Q: What does r²SCAN give for Ti3Ni2Pt (#10)?
A: The modulus of rigidity (G) is 57.5 GPa, the E is 156 GPa, the Poisson's ratio is 0.35, the crystal density is 8.97 g/cc, the bulk modulus (K) is 177 GPa and the elastic anisotropy (universal index) is 0.64.

Q: What does r²SCAN give for Tl2Zn3Mo6O16 (#166)?
A: The K0 is 55 GPa.

Task: estimate the r²SCAN result for the (010) surface of Ti2ZnGa3 (Cmmm).
Answer: work function Φ 4.19 eV

Q: What does r2SCAN+rVV10 give for NdTeCl (#129) (300 K)?
A: The lattice thermal conductivity (kL) is 4.4 W m⁻¹ K⁻¹, the lattice thermal conductivity without isotope scattering is 4.5 W m⁻¹ K⁻¹, the phonon thermal conductivity for a grain size of 100 nm is 3.5 W m⁻¹ K⁻¹, the phonon thermal diffusivity is 3.0 mm²/s, the isochoric heat capacity per unit volume is 1.47 MJ/(m³ K) and the heat-capacity-weighted anharmonic phonon linewidth as a percentage of frequency is 1.7.

Q: What does r2SCAN+rVV10 give for RbAg2AuS2 (#12)?
A: The b-axis hole effective mass is 0.40 m₀, the m*h (8° off [101]) is 0.45 m₀ and the m*h (28° off [10−1]) is 1.5 m₀.

Task: estimate the r2SCAN+rVV10 result for the hexagonal Ti (10-10)/cubic CdTe (110) interface (remark: this method failed a lab check: work of separation).
Answer: ideal work of separation 1.98 J m-2

Q: What does r2SCAN+rVV10 give for MoCrRh6 (#187)?
A: The largest atomic magnetic moment is 2.58 μ_B, the volume magnetization μ0M is 0.00 T, the absolute DOS spin polarization at EF is 0.00 % and the lowest energy among non-FM spin configurations, referenced to FM is -67 meV per magnetic atom.

Task: estimate the HSE result for CdSnSiO5 (#15).
Answer: calculated maximum gap around the Fermi energy 4.177 eV and calculated occupied-unoccupied gap 4.177 eV

Task: estimate the r²SCAN result for a substitutional Y impurity at the Zr site neighboring a substitutional Y impurity at the Zr site in monoclinic zirconium(IV) oxide (#14).
Answer: metastable E(0/-1) - E_VBM 0.49 eV and metastable E(-1/-2) - E_VBM 0.20 eV

Task: estimate the r²SCAN result for CaIr2GaSi (#129) (remark: metallic, and in good metals electrons carry most of the heat).
Answer: Pugh's ductility index (B/G) 2.67, vl 4.83 km/s, transverse sound velocity 2.41 km/s, average sound velocity 2.71 km/s, Debye temp. 312 K and glass limit of κ_lat 0.81 W m⁻¹ K⁻¹

Task: estimate the r²SCAN result for Pt8In (#139).
Answer: K0 249 GPa

Task: estimate the r²SCAN result for Cu3Ag (#129).
Answer: bulk resistivity times mean free path along the axis where the product is largest 8.60 ×10⁻¹⁶ Ω m²

Task: estimate the r2SCAN shifted to the HSE06 gap result for LiYAsH (#129).
Answer: calculated energy difference ΔE (absorption onset minus band gap) 0.10 eV, optical absorption edge at 10 μm⁻¹ (direct transitions only) 2.05 eV, direct absorption coefficient at 589 nm 23 per μm and η_max of an ideal 0.5 μm thick solar cell (direct transitions only) 28.9 %

Task: estimate the r2SCAN+rVV10 and HSE06 result for C7H7ClCoN2O4 (C2/c).
Answer: ε(0) 5.3

Q: What does AM05 give for La6C2InSb (Fm-3m)?
A: The enthalpy of formation is -0.46 eV per atom.

Task: estimate the r²SCAN result for La2Pt4GaP3 (P-4m2).
Answer: R(450 nm) 43 %, R(550 nm) 43 %, R(633 nm) 46 % and R(650 nm) 45 %

Task: estimate the r²SCAN result for LaIrAl5 (P4/mmm).
Answer: modulus of rigidity (G) 70.8 GPa, E 171 GPa, Poisson's ratio 0.20, crystal density 5.71 g/cc, bulk modulus (K) 96.2 GPa and elastic anisotropy (universal index) 0.10

Q: What does r2SCAN+rVV10 give for C14H10BrN3O3 (#1)?
A: The mean Bader atomic volume of carbon is 10.2 Å3, the mean Bader atomic volume of hydrogen is 5.9 Å3, the mean Bader atomic volume of oxygen is 16.4 Å3, the mean Bader atomic volume of nitrogen is 11.5 Å3 and the mean Bader atomic volume of bromine is 37.0 Å3.

Q: What does r²SCAN give for La2NiCu5 (#63)?
A: The bulk resistivity times mean free path along the axis where the product is largest is 38.1 ×10⁻¹⁶ Ω m².

Q: What does r2SCAN + spin-orbit coupling give for hole carriers in AlSiP3 (#62) (remark: The undoped crystal's own electrons and holes change the coefficient by 10 μV/K or more up to 10¹⁸ per cm³ at 600 K and up to 10¹⁹ at 900 K, and the second set's often at heavier doping and lower temperature too. Those values hang on the gap, and on giving electrons and holes the same relaxation time. r2SCAN usually makes a gap too narrow. HSE06 gives these bands a gap of 0.87 eV)?
A: The Seebeck coefficient (1e+18 cm⁻³ doping, 900 K) is 14 μV/K, the Seebeck coefficient (1e+19 cm⁻³ doping, 900 K) is 322 μV/K, the Seebeck coefficient (1e+20 cm⁻³ doping, 900 K) is 232 μV/K and the Seebeck coefficient (1e+21 cm⁻³ doping, 900 K) is 58 μV/K.

Q: What does r2SCAN+rVV10 give for Na2TlSbBr6 (#146)?
A: The enthalpy of formation is -1.15 eV per atom.

Q: What does r2SCAN+rVV10 give for Y8SiTe3Se3 (#166)?
A: The enthalpy of formation is -1.58 eV per atom.

Q: What does r²SCAN give for Hf3RhO (#63)?
A: The absorptive part ε2 of the interband dielectric function averaged from 800 to 2500 nm is 34.

Q: What does PET-OMAD-S (machine-learned potential) give for Pb4GeS5 (#79) ((001) biaxial strain, ε = -2.4%)?
A: The volume is 23.6 A^3/atom.

Q: What does r2SCAN+rVV10 give for SrPuI4 (#12)?
A: The enthalpy of formation is -1.63 eV per atom.

Q: What does HSE give for CsB7O10(OH)2 (C2/c)?
A: The calculated lowest direct bandgap is 7.71 eV and the calculated band gap with SOC is 7.69 eV.

Task: estimate the r2SCAN+rVV10 result for SbS8Cl3 (#2).
Answer: formation energy relative to the convex hull 0.0 meV per atom, atomization energy per atom 2.98 eV per atom, crystal density 2.56 g/cc and DFT+SOC formation energy -0.364 eV per atom

Q: What does r2SCAN+rVV10 give for Zr3TiSe2Te6 (#10)?
A: The average DOS within approximately ±0.4 eV of the Fermi level is 0.297 states/eV per atom.

Q: What does r²SCAN give for Ca2PtPuO6 (#12)?
A: The abs(m_spin) on Pu (SOC) is 1.91 μ_B.

Q: What does GGA-PBEsol give for BaPdLiGa (#160)?
A: The average DOS within approximately ±0.2 eV of the Fermi level is 0.753 states/eV per atom, the Fermi-surface average of vF is 3.319 10⁵ m/s, the Hill shear modulus is 13.95 GPa, the E_VRH is 37.77 GPa, the elastic stiffness c11 is 86.13 GPa and the elastic stiffness c12 is 47.39 GPa.

Q: What does PET-OMAD-S+D3(BJ) (machine-learned potential) give for Bi3GaSe6 (#160) (in the Bi3InSe6 lattice)?
A: The lowest optical phonon frequency at Γ (imaginary shown as negative) is 22.90 cm⁻¹.

Task: estimate the r2SCAN+U+rVV10 result for O1-CoO2 (P-3m1).
Answer: energy barrier for interlayer sliding 1.48 meV/Å²